SrAuBi in P6₃mc | HSE | calculated SOC-corrected band gap 0.00 eV